DFT results

Compound, Case, Functional, Binding energy of the complex for v_Se⁰ + v_Se⁰ ⇌ (v_Se–v_Se)⁰ (> 0 is attractive) [eV], Binding energy of the complex for v_Se⁻¹ + v_Se⁰ ⇌ (v_Se–v_Se)⁻¹ (> 0 is attractive) [eV]
2H-WSe₂, nearest-neighbor v_Se–v_Se pair, r2SCAN, 0.55, 0.63